Calculated properties

OFR2 predicts that LaPdZnGe2 [I-4m2, #119] has a unit-cell volume of 188.9 Å³, a number of formula units Z of 2 and a volume per atom of 18.89 Å³.

PBEsol+D3 gives BaCaSbH [P6_3mc, #186] a conventional cell volume of 245.0 Å³ and a number of formula units Z of 2.

vdW-DF gives Sc2AuZnGe2 [Pmm2, #25] a cell volume (Z = 1) of 114.6 Å³ and a volume per atom of 19.11 Å³.

r2SCAN predicts that HfPtAu2 [Pmmn] has a cell volume V (8 atoms) of 139.0 Å³.